Computed values

We ran DFT-PBEsol on tetragonal SrSnO₃ [No. 140] and found that its unit-cell volume (Z = 4) is 265.3 Å³ and its volume per atom is 13.27 Å³.
We ran DFT-PBE on ordered Hf₀.₅Zr₀.₅Si [No. 65] and found that its unit-cell volume is 143.8 Å³, its number of atoms in the cell is 8 and its volume per atom is 17.98 Å³.
We ran MACE-MPA-0 (machine-learned potential) on Nb₂Cd₃Sb₄ [No. 215] and found that its unit-cell volume (9 atoms) is 270.8 Å³.
When ordered InAs₀.₇₅Sb₀.₂₅ [No. 38] is calculated with DFT-PBE, the unit-cell volume is 498.1 Å³ and the number of atoms in the cell is 16.
We ran DFT (r2SCAN) on BaSnZnSb2 [Cmc21] and found that its unit-cell volume (20 atoms) is 635.7 Å³.
When SrLaPd₂As₂ [No. 12] is calculated with DFT (r2SCAN), the unit-cell volume is 276.9 Å³ and the number of formula units Z is 2.
When Ru₂NiSn [No. 123] is calculated with hybrid DFT (HSE06), the unit-cell volume (4 atoms) is 56.38 Å³ and the volume per atom is 14.10 Å³.
We ran optB86b-vdW on NdB₆ [No. 221] and found that its unit-cell volume (Z = 1) is 70.35 Å³ and its volume per atom is 10.05 Å³.
We ran DFT (r2SCAN) on SrHgGeSe₄ [No. 40] and found that its unit-cell volume is 799.2 Å³, its number of atoms in the cell is 28 and its volume per atom is 28.54 Å³.
When La₂NpZrN₄ [No. 10] is calculated with DFT (r2SCAN), the unit-cell volume (Z = 1) is 124.2 Å³.
We ran MACE-MPA-0 (machine-learned potential) on Cu4MnTe3Se [Cm] and found that its unit-cell volume (Z = 2) is 414.8 Å³.
When C₃Si₅ [No. 156] is calculated with PET-OMat-S (machine-learned potential), the unit-cell volume (Z = 1) is 96.67 Å³.
When Rh₂RuS₄ [No. 12] is calculated with r²SCAN+rVV10, the unit-cell volume is 664.0 Å³, the number of atoms in the cell is 42 and the volume per atom is 15.81 Å³.
When LaRu₂Si [No. 63] is calculated with DFT (r2SCAN), the unit-cell volume (Z = 4) is 304.4 Å³.
When L12 ThRh₃ is calculated with r²SCAN0, the unit-cell volume (4 atoms) is 67.76 Å³.
We ran DFT (r2SCAN) on MgYScPt₂ [No. 22] and found that its unit-cell volume is 414.8 Å³, its number of atoms in the cell is 20 and its volume per atom is 20.74 Å³.
When MgHf₂S₄ [No. 10] is calculated with DFT (r2SCAN), the unit-cell volume is 137.1 Å³ and the number of atoms in the cell is 7.
We ran r²SCAN+U on Li₄Fe₃V₃W₂O₁₆ [No. 1] and found that its unit-cell volume is 294.6 Å³ and its number of atoms in the cell is 28.
When AlAsSiSe [No. 156] is calculated with r²SCAN+rVV10, the unit-cell volume is 95.99 Å³, the number of formula units Z is 1 and the volume per atom is 24.00 Å³.
We ran DFT-PBEsol on La₄Pd₃PtBi₄ [No. 215] and found that its unit-cell volume is 321.3 Å³, its number of atoms in the cell is 12 and its volume per atom is 26.78 Å³.
We ran MACE-MPA-0 (machine-learned potential) on HfPtSi [No. 216] and found that its unit-cell volume (Z = 4) is 225.6 Å³ and its volume per atom is 18.80 Å³.
We ran DFT (r2SCAN) on V₂CN [No. 166] and found that its unit-cell volume (hexagonal axes, 12 atoms) is 106.2 Å³ and its volume per atom is 8.850 Å³.
When cubic perovskite SrNbO₃ is calculated with DFT-PBEsol, the unit-cell volume (Z = 1) is 64.90 Å³ and the volume per atom is 12.98 Å³.
When URuS3 [Pnma] is calculated with DFT (r2SCAN), the unit-cell volume is 366.6 Å³ and the number of atoms in the cell is 20.
When ordered NbAs₀.₂₅P₀.₇₅ [No. 5] is calculated with PET-MAD-S 1.6 (machine-learned potential), the unit-cell volume is 262.1 Å³ and the number of atoms in the cell is 16.
When Ga₈Ti₇OsO₂₈ [No. 1] is calculated with hybrid DFT (HSE06), the unit-cell volume is 555.3 Å³ and the number of formula units Z is 1.
We ran hybrid DFT (HSE06) on Rb₃TeF [No. 221] and found that its unit-cell volume is 171.5 Å³ and its number of formula units Z is 1.
When Ni9BiSb2O3 [P-3m1] is calculated with DFT-PBEsol, the unit-cell volume is 185.7 Å³, the number of formula units Z is 1 and the volume per atom is 12.38 Å³.
When CsTiO₆Br [No. 149] is calculated with DFT (r2SCAN), the unit-cell volume is 148.5 Å³ and the number of atoms in the cell is 9.
We ran r²SCAN+U on CsSr2PuO5 [Immm] and found that its unit-cell volume is 327.6 Å³ and its number of atoms in the cell is 18.
We ran r²SCANh on Bi2Mo3O12 [P21/c] and found that its unit-cell volume is 957.4 Å³ and its number of formula units Z is 4.
We ran optPBE-vdW on Ti₄CuGaN₂ [No. 187] and found that its unit-cell volume (Z = 1) is 103.7 Å³.